DFT results

| Formula | Space group | experimental value | Functional | Remark | Result |
|---|---|---|---|---|---|
| tetragonal Cl2 Cu2 O5 Te2 | P-4 | - | r2SCAN | - | entropy of lattice vibrations at 50 K 36 J/(mol K); entropy of lattice vibrations at 100 K 101 J/(mol K); entropy of lattice vibrations at 200 K 210 J/(mol K); entropy of lattice vibrations at 298 K 293 J/(mol K); entropy of lattice vibrations at 600 K 463 J/(mol K); entropy of lattice vibrations at 1000 K 598 J/(mol K) |
| Sr2Ca8Mg | P4/mmm | - | r2SCAN | - | energy above hull (E_hull) 83 meV/atom; atomization energy per atom 1.93 eV atom⁻¹; density of states at the Fermi level 1.20 per eV per atom; bare Sommerfeld coefficient 31.1 mJ/(mol K²); density ρ 1.74 g/cc |
| orthorhombic Ge2 O8 Si1 Sn1 | Immm | - | PBEsol | - | ⟨ε∞⟩ 4.211; direction-averaged CLTE at 300 K 6.222 ppm/°C; average Grüneisen parameter at 300 K 1.360; isobaric heat capacity Cp at T = 300 K 207.8 J/(mol K); entropy at 298.15 K 171.1 J/(mol K); polarization-averaged long-wavelength refractive index 2.052 |
| orthorhombic Ag2 Ba1 Si1 Te4 | I222 | - | r2SCAN+rVV10 | - | energy above hull (E_hull) 13 meV/atom; atomization energy per atom 3.54 eV atom⁻¹; density of states at the Fermi level 0.019 per eV per atom; bare Sommerfeld coefficient 0.40 mJ/(mol K²); density ρ 5.88 g/cc; ΔHf (incl. SOC) -0.606 eV atom⁻¹ |
| triclinic Ag1 Mg2 O6 W1 | P1 | - | r2SCAN | - | entropy of lattice vibrations at 50 K 13 J/(mol K); entropy of lattice vibrations at 100 K 47 J/(mol K); entropy of lattice vibrations at 200 K 126 J/(mol K); entropy of lattice vibrations at 298 K 195 J/(mol K); entropy of lattice vibrations at 600 K 345 J/(mol K); entropy of lattice vibrations at 1000 K 466 J/(mol K) |
| cubic Pt1 Se2 | Fd-3m | Pt1 Se2 (Cd(OH)2 type, P-3m1): linear thermal expansion coefficient = 20 10⁻⁶/K (powder, along c, 293 to 556 K, high-temperature X-ray diffraction) | r2SCAN | - | lowest ω_opt(Γ) (< 0 if imaginary) 72.72 1/cm; direction-averaged CLTE at 300 K 4.765 ppm/°C; average Grüneisen parameter at 300 K 0.429; isobaric heat capacity Cp at T = 300 K 70.74 J/(mol K); entropy at 298.15 K 101.16 J/(mol K) |
| orthorhombic Co1 Zn5 Zr6 | Immm | - | r2SCAN | - | energy above hull (E_hull) 14 meV/atom; atomization energy per atom 4.16 eV atom⁻¹; density of states at the Fermi level 0.53 per eV per atom; bare Sommerfeld coefficient 15.1 mJ/(mol K²); density ρ 7.13 g/cc |
| a-Al0.75Te0.25O1.63 | - | - | r2SCAN+rVV10 | a learned potential made the glass | phonon entropy at 300 K 1.92 k_B per atom; ZPVE 82.8 meV/atom |